Computed values

Zn2AgAu2Ca (space group P-3m1) was studied in DFT (LDA), where its unit cell volume (Z = 1) equals 106.8 Å³.
Within DFT-HSE06, Sr4BeCdP2As2 (space group Pm) is found to have a unit cell volume (Z = 1) of 280.7 Å³.
TiOCl (space group Pmmn) was studied in DFT-r2SCAN, where its unit cell volume equals 105.7 Å³, its number of formula units Z equals 2 and its volume per atom equals 17.61 Å³.
Within DFT-r2SCAN, SnAuLa (space group P-6m2) is found to have a unit cell volume of 158.3 Å³, a number of formula units Z of 2 and a volume per atom of 26.38 Å³.
AlInAu2Te4 (space group I-4) was studied in r²SCAN+rVV10, where its unit-cell volume equals 498.1 Å³, its number of formula units Z equals 2 and its volume per atom equals 31.13 Å³.
PdFe4 (space group R-3m) was studied in EAM (force field), where its cell volume V (hexagonal axes) equals 182.7 Å³, its number of atoms in the cell equals 15 and its volume per atom equals 12.18 Å³.
Within MACE-MPA-0 (machine-learned potential), Cu2Ru3 (space group P-3m1) is found to have a unit cell volume of 71.93 Å³, a number of atoms in the cell of 5 and a volume per atom of 14.39 Å³.
PdO2 (space group P-3m1) was studied in DFT-r2SCAN, where its cell volume (Z = 1) equals 35.40 Å³.
Zn3MgSi4As8 (space group P1) was studied in r²SCAN+rVV10, where its volume of the unit cell equals 348.3 Å³ and its number of formula units Z equals 1.
Within revTPSS, wurtzite AlN (space group P63mc) is found to have a volume of the conventional unit cell (4 atoms) of 42.02 Å³.
Within DFT-r2SCAN, Ta2NbAsP2 (space group Cc) is found to have a unit cell volume (Z = 4) of 392.2 Å³.
ordered Si0.5Ge0.5 (space group Pm) was studied in GFN1-xTB (tight binding), where its unit cell volume equals 277.2 Å³, its number of atoms in the cell equals 12 and its volume per atom equals 23.10 Å³.